formula & space group & case & method & remark & result \\
\hline
Mg3CdTe4 & P-43m & - & r2SCAN+rVV10 & - & energy above hull 2 meV/atom; cohesive energy 3.00 eV/atom; density 4.29 g/cm³; formation energy with spin-orbit coupling -0.890 eV/atom \\
Mo2Ru4RhAl & R-3m & - & DFT-r2SCAN & - & volume 14.2 Å³/atom \\
VO(SO4) & P-1 & - & DFT-HSE06 & - & computed least direct gap 1.70 eV \\
W3FeB3 & Cmcm & - & DFT-r2SCAN & metallic, and in good metals electrons carry most of the heat & bulk over shear modulus 1.67; longitudinal sound speed 6.43 km/s; transverse sound speed 3.71 km/s; mean sound speed 4.12 km/s; Debye temperature 563 K; minimum lattice thermal conductivity 1.6 W/(m K) \\
BeB12C2 & R-3m & - & DFT-r2SCAN & - & energy above hull 97 meV/atom; cohesive energy 6.28 eV/atom; density 2.43 g/cm³ \\
K2Li2TiSe4 & I-42m & - & r2SCAN+rVV10 & - & field gradient Vzz (Se) 2.17 ×10²¹ V/m²; field gradient's asymmetry (Se) 0.32 \\
CrMnAl2 & P4/mmm & - & PET-OMat-S (machine-learned potential) & - & volume 13.5 Å³/atom \\
Ag7ZnMnIn7Te12Se4 & P1 & - & r2SCAN+rVV10 & - & largest atomic moment 4.29 μB; magnetisation 0.00 T; lead of parallel spins over the best other order -4 meV per magnetic atom \\
Sr3CaZn2 & P4mm & (110) surface, 8.1-Å-thick slab & DFT (LDA) & doubtful & density of states within about 0.2 eV of the Fermi level 0.837 states/eV per atom \\
Rh2ZnIn & P4/mmm & +1% biaxial strain in the (110) plane & DFT-r2SCAN & - & lowest optical phonon at the zone centre (negative if imaginary) 122.2 cm⁻¹ \\
MnP-type PtSi & - & - & DFT-r2SCAN & - & reflectance (450 nm) 43 %; reflectance (550 nm) 41 %; reflectance (633 nm) 40 %; reflectance (650 nm) 40 % \\
W3MoTe2Se6 & P3m1 & - & r2SCAN+rVV10 & - & field gradient Vzz (Mo) -7.88 ×10²¹ V/m²; field gradient's asymmetry (Mo) 0.00; quadrupole coupling size (Mo) 4.19 MHz; highest NQR line (Mo) 1.26 MHz \\
amorphous tantalum silicon oxide (Si/(Ta+Si) = 0.3) & - & - & DFT-r2SCAN & a learned potential made the glass & static dielectric constant 13.237 \\
Ba2AlNbS6 & R-3m & - & DFT-r2SCAN & - & gap slope with pressure -27.0 meV/GPa; computed gap slope with log volume 1.65 eV; computed least direct gap slope with log volume 1.65 eV; hydrostatic bulk modulus 61.1 GPa \\
CaRu2SiP & I4mm & - & DFT-r2SCAN & - & superconducting gap 0.057 meV; London penetration depth 58 nm; coherence length 1100 nm; Sommerfeld coefficient with phonon enhancement 9.3 mJ/(K² mol of formula units); states of both spins at Fermi level 0.56 per eV per atom; plasma energy 4.0 eV \\
Y2BiGaS6 & P2_1/m & - & r2SCAN shifted to the HSE06 gap+SOC & - & refractive index at long wavelengths 2.55; electronic permittivity 6.48; refractive index at 589 nm 2.79; birefringence at long wavelengths 0.141; birefringence at 589 nm 0.205; onset of direct absorption at 1 per μm 2.35 eV \\
CaMg2NSb & P4/mmm & - & DFT-HSE06 & - & computed band gap 0.68 eV \\
CaCo5Ge3 & Cmcm & - & DFT-r2SCAN & - & magnetisation 0.51 T; spin polarisation at Fermi level 1 % \\
BaDy2PdO5 & P4/mbm & mobile electrons & DFT-HSE06 & - & highest power factor over relaxation time (300 K) 19 ×10¹⁰ W/(m K² s); highest power factor over relaxation time (600 K) 27 ×10¹⁰ W/(m K² s); highest power factor over relaxation time (900 K) 27 ×10¹⁰ W/(m K² s) \\
Sb2Se2S & R-3m & free holes & HSE06+SOC & - & Seebeck coefficient at 900 K (doping 1e+18 per cm³) 35 μV/K; Seebeck coefficient at 900 K (doping 1e+19 per cm³) 246 μV/K; Seebeck coefficient at 900 K (doping 1e+20 per cm³) 221 μV/K; Seebeck coefficient at 900 K (doping 1e+21 per cm³) 104 μV/K \\
BaGa2Ge2O8 & P2_1/c & - & revPBE & - & energy of formation -1.89 eV/atom \\
SrMoAsO6 & P312 & - & r2SCAN+U & - & bulk modulus 109 GPa \\
C13H14N4O5 & P-1 & - & r2SCAN+SOC & - & r2SCAN gap with the coupling 2.22 eV \\
ZnNiOS & P6_3mc & - & DFT-r2SCAN & - & mean Bader basin volume (Zn) 11.8 Å³; mean Bader basin volume (Ni) 10.3 Å³; mean Bader basin volume (O) 13.2 Å³; mean Bader basin volume (S) 19.4 Å³ \\